| Compound | Space group | System | Theory | Remark | Result |
|---|---|---|---|---|---|
| C3H8CuN2O4 | P21/c, No. 14 | - | r2SCAN+rVV10 | - | Bader partial charge averaged over N sites -0.12 e; Bader partial charge averaged over H sites 0.13 e; Bader partial charge averaged over Cu sites 1.18 e; Bader partial charge averaged over C sites 0.29 e; Bader partial charge averaged over O sites -0.70 e |
| cubic diamond (C) | - | P(C)-O(C) complex | HSE06 | shallow levels aren't counted | max. stable charge state 2 e; lowest stable charge state q_min -1 e |
| NaCl-type ThGe | - | - | PBEsol | - | mean formation energy of a set of vacancies 3.43 eV |
| Li3PaV2S6 | C2/m | - | HSE06 | - | calculated minimum direct band gap 2.48 eV; calculated band gap including spin-orbit coupling 2.27 eV |
| La2 O3 | Pnma, No. 62 | +0.5% equibiaxial strain in (100) | PBEsol | - | me* 0.79 m₀ |
| C15 ZrFe2 | Fd-3m | (111) surface, ending in half a plane of Zr over Fe | r2SCAN | - | E_vac − EF 3.68 eV |
| C8H4F3N | P21/c, No. 14 | - | r2SCAN+rVV10 | - | Bader partial charge averaged over C sites 0.36 e; Bader partial charge averaged over H sites 0.11 e; Bader partial charge averaged over N sites -1.27 e; Bader partial charge averaged over F sites -0.68 e |
| Ru6 Sc5 W1 | Cmmm, No. 65 | H(i) | r2SCAN | - | H binding energy (one added atom) 0.71 eV; effective volume of one added hydrogen atom 3.2 Å³; M_tot(host cell + one H atom) − M_tot(host cell) 0.00 μB |
| ZrPt2Cu2 | C2/m | - | r2SCAN | - | σ_abs/V for a small spherical nanoparticle in water at λ = 400–700 nm 12 μm²/μm³; σ_abs/V for a small spherical nanoparticle in water at λ = 700–1350 nm 5.2 μm²/μm³ |
| Cl1 Cs1 F3 Sb1 | I-42m, No. 121 | - | r2SCAN | - | stiffness matrix element C11 32.2 GPa; stiffness matrix element C12 5.3 GPa; stiffness matrix element C13 11.1 GPa; stiffness matrix element C33 21.6 GPa; stiffness matrix element C44 7.3 GPa; stiffness matrix element C66 6.3 GPa |
| Co1 Mn8 | I4/mmm, No. 139 | in the CoNi8 lattice | PBEsol | - | DOS within ~0.2 eV of EF 1.554 states/eV per atom; DOS spin polarization near EF 2.09 %; largest single-site spin moment (m_max) 0.359 μB |
| Ag2 Al1 Se4 Sn1 | I-4, No. 82 | - | r2SCAN+rVV10 | - | site-resolved magnetic moment (Sn) 0.11 μB; site-resolved magnetic moment (Se) 0.09 μB |